Simulation summary

LaOCl on MoTeS by r2SCAN+rVV10 with HSE06 band edges (remark: this method failed a lab check: barrier for holes) -> valence band discontinuity ΔEv (positive if higher in MoTeS) 1.81 eV
GaS on antimonene by r2SCAN+rVV10 with HSE06 band edges (remark: this method failed a lab check: barrier for holes) -> valence band discontinuity ΔEv (positive if higher in antimonene) 1.971 eV
PtTe₂/WSeTe vdW heterojunction by r2SCAN+rVV10 with HSE06 band edges (remark: this method failed a lab check: barrier for holes) -> valence band discontinuity ΔEv (positive if higher in WSeTe) -0.215 eV
PdS₂/HfSe₂ vdW heterojunction by r2SCAN+rVV10 with HSE06 band edges (remark: this method failed a lab check: barrier for holes) -> valence band discontinuity ΔEv (positive if higher in HfSe₂) 0.341 eV
MgAl2S4 on MoSe2 by r2SCAN+rVV10 with HSE06 band edges (remark: this method failed a lab check: barrier for holes) -> valence band discontinuity ΔEv (positive if higher in MoSe₂) 0.333 eV
HfS₂/WS₂ vdW heterojunction by r2SCAN+rVV10 with HSE06 band edges (remark: this method failed a lab check: barrier for holes) -> valence band discontinuity ΔEv (positive if higher in WS₂) 1.019 eV
MoSe₂/InSe vdW heterojunction by r2SCAN+rVV10 with HSE06 band edges (remark: this method failed a lab check: barrier for holes) -> valence band discontinuity ΔEv (positive if higher in InSe) -0.820 eV
PtSeS/MoSeTe vdW heterojunction by r2SCAN+rVV10 with HSE06 band edges (remark: this method failed a lab check: barrier for holes) -> valence band discontinuity ΔEv (positive if higher in MoSeTe) 1.520 eV
GaGeTe/WTe₂ vdW heterojunction by r2SCAN+rVV10 with HSE06 band edges (remark: this method failed a lab check: barrier for holes) -> valence band discontinuity ΔEv (positive if higher in WTe₂) 0.572 eV
SnO/GaS vdW heterojunction by r2SCAN+rVV10 with HSE06 band edges (remark: this method failed a lab check: barrier for holes) -> valence band discontinuity ΔEv (positive if higher in GaS) -0.725 eV
ZrSe₂/PtSe₂ vdW heterojunction by r2SCAN+rVV10 with HSE06 band edges (remark: this method failed a lab check: barrier for holes) -> valence band discontinuity ΔEv (positive if higher in PtSe₂) 0.0894 eV
PbO on HgI2 by r2SCAN+rVV10 with HSE06 band edges (remark: this method failed a lab check: barrier for holes) -> valence band discontinuity ΔEv (positive if higher in HgI₂) -0.905 eV